Computed values

formula, symmetry, theory, remark, result
trigonal ZrLi2F6, -, CHGNet 0.3.0 (machine-learned potential), -, unit-cell volume 105.1 Å³; number of atoms in the cell 9; volume per atom 11.68 Å³
HfCdAs2, "R-3m, no. 166", r2SCAN+SOC, -, "unit-cell volume (hexagonal axes, 12 atoms) 261.0 Å³"
AuSbSn, "F-43m, no. 216", LDA, -, unit-cell volume 296.6 Å³; number of atoms in the cell 12
V2HfS6, "P-31m, no. 162", HSE06+D3(BJ), -, unit-cell volume (Z = 1) 165.6 Å³; volume per atom 18.40 Å³
Ca2N, "R-3m, no. 166", CHGNet 0.3.0 (machine-learned potential), doubtful: it relaxed to a cell whose proportions differ from the given one's by over 8%, unit-cell volume (hexagonal axes) 242.1 Å³; number of formula units Z 3
AgPdZr4, "Cmmm, no. 65", r2SCAN, -, unit-cell volume (Z = 2) 247.9 Å³
ZnMn3N, "P21/m, no. 11", r2SCAN, -, unit-cell volume 123.4 Å³; number of formula units Z 2; volume per atom 12.34 Å³
ordered PbSe0.5Te0.5, "Imma, no. 74", GAM, -, unit-cell volume (32 atoms) 1140 Å³
cubic Mg2Ge, -, MS2, -, unit-cell volume (12 atoms) 258.6 Å³
Nb5B3, P2/m, r2SCAN, -, unit-cell volume 838.4 Å³; number of atoms in the cell 64
CrScBa2N4, "Cmcm, no. 63", r2SCAN, -, unit-cell volume (Z = 4) 555.5 Å³; volume per atom 17.36 Å³
SrMoN2, P63/mmc, r2SCAN, -, unit-cell volume (Z = 2) 98.64 Å³
AlB3Sb2As2, "Cmm2, no. 35", PET-OMAD-S+D3(BJ) (machine-learned potential), -, unit-cell volume 281.7 Å³; number of formula units Z 2
Ir2W, "Cmcm, no. 63", PBEsol, -, unit-cell volume 173.7 Å³; number of atoms in the cell 12; volume per atom 14.48 Å³
PbMgIn2Br6, R3, r2SCAN+rVV10, -, "unit-cell volume (hexagonal axes, Z = 3) 982.8 Å³; volume per atom 32.76 Å³"
Zr2MoRe3, P63/mmc, PBE, -, unit-cell volume (Z = 2) 213.6 Å³
ScTh3, "Pm-3m, no. 221", PET-MAD-S 1.6 (machine-learned potential), -, unit-cell volume (Z = 1) 114.5 Å³
ScInSiGeO7, P1, PBE, -, unit-cell volume (Z = 1) 138.8 Å³; volume per atom 12.62 Å³
orthorhombic TlO4Cl, "Pnma, no. 62", SevenNet-0 (machine-learned potential), doubtful: it relaxed to a cell whose proportions differ from the given one's by over 8%, unit-cell volume 439.2 Å³; number of formula units Z 4; volume per atom 18.30 Å³
inverse perovskite InSc3N, -, HISS, -, unit-cell volume (5 atoms) 87.61 Å³
Pt2Co9Fe, "P3m1, no. 156", PBEsol, -, unit-cell volume (12 atoms) 138.3 Å³; volume per atom 11.52 Å³
ZnMnSe2, "R3m, no. 160", MACE-MPA-0 (machine-learned potential), not the ground state, unit-cell volume (hexagonal axes) 299.0 Å³; number of atoms in the cell 12
CuAlW2O8, C2/c, PET-OMat-S (machine-learned potential), -, unit-cell volume (48 atoms) 523.9 Å³
Zn2CuAu, "Pmmn, no. 59", AM05, -, unit-cell volume (8 atoms) 108.5 Å³